Computed values

[BEEF-vdW] Pt3Ba in R-3m: enthalpy of formation = -0.64 eV/atom
[DFT (r2SCAN)] IrScGe in Pnma: imaginary part of the interband dielectric function at 0.5 eV = 12, imaginary part of the interband dielectric function at 0.75 eV = 22, imaginary part of the interband dielectric function at 1 eV = 22, imaginary part of the interband dielectric function at 1.25 eV = 20, imaginary part of the interband dielectric function at 1.5 eV = 19, imaginary part of the interband dielectric function at 2 eV = 18
[DFT (r2SCAN)] Os2BiO6 in C2/c: first-neighbor distance r(Os–O) = 1.93 Å, first-neighbor distance r(Bi–O) = 2.15 Å
[DFT (r2SCAN)] Zn3CaSi2 in C2/m: L* = 79, a* = 0.00, CIE b* = -2, C*ab = 2
[DFT (r2SCAN)] Sr3Ga3Ge2TaO14 in P321, T = 600 K: κph ∥ a = 1.1 W m⁻¹ K⁻¹, b-axis lattice thermal conductivity = 1.1 W m⁻¹ K⁻¹, c-axis lattice thermal conductivity = 1.3 W m⁻¹ K⁻¹
[r²SCAN+rVV10] Yb2(C3H2O6)3·6H2O in R32: valence-band hole effective mass within the ab plane = 3.9 m₀, m*h,∥c = 2.4 m₀
[hybrid DFT (HSE06)] Cd4Pb6Se4TeS5 in Pm, under uniaxial strain of -4.5% in the [100] direction: calculated energy gap = 0.99 eV
[r²SCAN+rVV10] rhombohedral LaCuO2 (11-20) grown on rhombohedral LiNbO3 (11-20): work of separation W_sep = 1.02 J m⁻², shortest nearest-neighbour distance across the interface = 1.98 Å, interface dipole (ID) = -1.94 eV
[DFT-PBEsol] MgIr2In in P4/mmm: electronic density of states near the Fermi level (within about 0.2 eV) = 0.304 states/eV per atom, ⟨vF⟩ = 8.080 10⁵ m/s, modulus of rigidity (Hill average) = 88.33 GPa, E_VRH = 228.4 GPa, C11 = 319.8 GPa, C12 = 83.71 GPa
[DFT (r2SCAN)] PtSc7Cl12 in R-3: calculated min. direct gap = 0.37 eV, calculated band gap with SOC = 0.30 eV
[DFT (r2SCAN)] PdNi2Ti2 in P4/mbm: bulk modulus K = 181 GPa
[r²SCAN+U] Y2NiMnO6 in P21/c: mean atoms-in-molecules (AIM) charge on Y = 2.25 e, mean atoms-in-molecules (AIM) charge on Ni = 1.33 e, mean atoms-in-molecules (AIM) charge on Mn = 1.98 e, mean atoms-in-molecules (AIM) charge on O = -1.30 e
[r²SCANh] K2WO4 in C2/m: calculated min. direct gap = 6.27 eV
[DFT (r2SCAN)] Au2La5Sb in I4/mcm: cell volume per atom = 30.9 Å³/atom
[r²SCAN + spin-orbit coupling] Nb2Mg2O7 in C2/m, hole transport: thermoelectric power at 600 K and a carrier density of 1e+18 cm⁻³ = 701 uV/K, thermoelectric power at 600 K and a carrier density of 1e+19 cm⁻³ = 503 uV/K, thermoelectric power at 600 K and a carrier density of 1e+20 cm⁻³ = 310 uV/K, thermoelectric power at 600 K and a carrier density of 1e+21 cm⁻³ = 143 uV/K
[DFT-PBEsol] SnCd3S4 in P4/mmm: cell volume per atom = 20.7 Å³/atom